ScZr5Al3 (P63/mcm, #193) was studied in r2SCAN, where its elastic constant C11 equals 181 GPa, its elastic constant C12 equals 85.3 GPa, its elastic constant C13 equals 44.8 GPa, its elastic constant C33 equals 200 GPa and its elastic constant C44 equals 60.1 GPa. MgCu6Ge2 (P4/mmm, #123) was studied in r2SCAN, where its ε_2 at 0.5 eV excluding the intraband (Drude) term equals 39, its ε_2 at 0.75 eV excluding the intraband (Drude) term equals 35, its ε_2 at 1 eV excluding the intraband (Drude) term equals 36, its ε_2 at 1.25 eV excluding the intraband (Drude) term equals 26, its ε_2 at 1.5 eV excluding the intraband (Drude) term equals 19 and its ε_2 at 2 eV excluding the intraband (Drude) term equals 13.